orthorhombic CuNiCo2 (Imm2) | GGA-PBEsol | unit-cell volume 85.02 Å³ | number of formula units Z 2